At the PBEsol level, intermetallic Nb2MoIr3Co6 (#47) ((001) biaxial strain, ε = +1.2%) shows a volume of 12.7 Å³/atom.
At the r2SCAN level, K2MgSbI (P4/nmm) shows a volume of 37.1 Å³/atom.